Calculated properties

With PBE0, we obtain for BaHgS2 [No. 26] a unit-cell volume of 454.9 Å³ and a number of formula units Z of 4. With HSE06, we obtain for MoRh2 [No. 71] a cell volume of 84.09 Å³ and a number of formula units Z of 2. Calculations on MnFeNi6 [No. 123] with PBEsol yield a unit cell volume of 171.5 Å³ and a number of atoms in the cell of 16. With r2SCAN, we obtain for Al4InGaN2As4 [Cm] a cell volume of 458.7 Å³, a number of formula units Z of 2 and a volume per atom of 19.11 Å³. Calculations on Fe4Co3Pd [No. 65] with PET-OMat-S (machine-learned potential) yield a unit cell volume (Z = 2) of 194.1 Å³ and a volume per atom of 12.13 Å³. Calculations on ZrSe5 [No. 63] with optPBE-vdW yield a unit cell volume of 663.0 Å³ and a number of formula units Z of 4. With r2SCAN, we obtain for NaCeIO6 [No. 149] a unit cell volume (9 atoms) of 136.6 Å³. Calculations on Cd2AsCl [P3m1] with PET-MAD-S 1.6 (machine-learned potential) yield a volume of the unit cell (Z = 1) of 117.5 Å³. With vdW-DF3-opt1, we obtain for CsRbSr2P2 [No. 99] a volume of the conventional unit cell (6 atoms) of 218.2 Å³. With r2SCAN, we obtain for Cs4BiAsO5 [No. 8] a unit cell volume (22 atoms) of 588.2 Å³ and a volume per atom of 26.73 Å³. With PBEsol, we obtain for In2SbCl [No. 166] a unit cell volume (hexagonal axes, Z = 3) of 341.8 Å³ and a volume per atom of 28.48 Å³. Calculations on LuSc3C2F4 [No. 8] with HSE06+D3(BJ) yield a unit-cell volume of 263.0 Å³ and a number of atoms in the cell of 20. With PBEsol, we obtain for Nb2Mo3 [No. 12] a volume of the unit cell (10 atoms) of 160.9 Å³. Calculations on LiCrTe2 [P-3m1] with r²SCAN+rVV10 yield a unit cell volume of 92.28 Å³ and a number of atoms in the cell of 4. With r²SCAN+rVV10, we obtain for Cd4AlPTe4 [No. 4] a unit cell volume of 2520 Å³, a number of atoms in the cell of 80 and a volume per atom of 31.50 Å³. With RPBE, we obtain for InAl2As3 [No. 156] a volume of the conventional unit cell (6 atoms) of 156.4 Å³. Calculations on GaAlP2 [No. 11] with PBEsol yield a volume of the unit cell of 164.5 Å³ and a number of atoms in the cell of 8. With PET-OMAD-S (machine-learned potential), we obtain for CaNb2Pt2 [Fmmm] (remark: doubtful: it relaxed to a cell whose proportions differ from the given one's by over 8%) a unit-cell volume (Z = 4) of 394.1 Å³ and a volume per atom of 19.71 Å³. Calculations on tetragonal barium molybdate(VI) with r²SCAN+U+rVV10 yield a unit cell volume of 395.0 Å³, a number of formula units Z of 4 and a volume per atom of 16.46 Å³. Calculations on ZnCd2 [No. 140] with PBE yield a unit cell volume (12 atoms) of 245.0 Å³. With MACE-MPA-0 (machine-learned potential), we obtain for SrCaO2 [No. 123] a volume of the unit cell of 63.73 Å³, a number of formula units Z of 1 and a volume per atom of 15.93 Å³. With PBEsol, we obtain for double perovskite cesium sodium indium chloride a volume of the conventional unit cell of 1152 Å³, a number of formula units Z of 4 and a volume per atom of 28.79 Å³. Calculations on La4SnTe4 [C2/m] with PBEsol yield a cell volume V (Z = 2) of 669.9 Å³. Calculations on delta-Al3Ni2 with LDA yield a cell volume (5 atoms) of 64.80 Å³.